As measured, GaP (F-43m) has an electronic permittivity of 9.08 and a refractive index of 3.3 (at 650 nm).
Task: estimate the HSE06 result for tetragonal gallium phosphide (GaP) (P4₂/mnm).
Answer: optical dielectric constant 8.40, refractive index 2.90, Δn 0.076, sub-bandgap reflectance 0.237 and electronic contribution to the polarizability 7.26 Å³ per formula unit

Task: estimate the HSE06 result for Sr2YWO6 (C2/m).
Answer: optical dielectric constant 4.24, refractive index 2.06, Δn 0.059, sub-bandgap reflectance 0.120 and electronic contribution to the polarizability 17.4 Å³ per formula unit

Q: What does HSE06 give for monoclinic Na₃Mn₂SbO₆ (C2/m)?
A: The optical dielectric constant is 3.29, the refractive index is 1.81, the Δn is 0.182, the sub-bandgap reflectance is 0.084 and the electronic contribution to the polarizability is 14.5 Å³ per formula unit.

Task: estimate the r2SCAN+U shifted to the HSE06 gap result for monoclinic NaCo₂F₆ (C2/m).
Answer: optical dielectric constant 7.67, RI at 589 nm 1.45, long-wavelength birefringence 2.731, Δn(589 nm) 0.425, photon energy at which the direct absorption coefficient reaches 1 μm⁻¹ 0.46 eV and calculated excess of the optical onset over the energy gap 0.03 eV

Task: estimate the r2SCAN result for monoclinic TbCl₂F (C2/c).
Answer: optical dielectric constant 3.27, ionic dielectric constant 6.49, refractive index 1.81, Δn 0.072, sub-bandgap reflectance 0.083 and electronic contribution to the polarizability 8.51 Å³ per formula unit

Task: estimate the r2SCAN and r2SCAN+rVV10 result for tetragonal Ba₄BiPO (I4mm).
Answer: optical dielectric constant 8.02, ionic dielectric constant 24.8, refractive index 2.83, Δn 0.088, sub-bandgap reflectance 0.229 and electronic contribution to the polarizability 40.5 Å³ per formula unit

Q: What does HSE06 give for tetragonal Ca₂Ge₇O₁₆ (P4̄b2)?
A: The optical dielectric constant is 3.17, the refractive index is 1.78, the Δn is 0.000, the sub-bandgap reflectance is 0.079 and the electronic contribution to the polarizability is 30.2 Å³ per formula unit.

Q: What does r2SCAN and PBEsol+U give for orthorhombic MnSb₂S₄ (Pnma)?
A: The optical dielectric constant is 11.2, the ionic dielectric constant is 21.6, the refractive index is 3.35, the Δn is 0.707, the sub-bandgap reflectance is 0.292 and the electronic contribution to the polarizability is 29.9 Å³ per formula unit.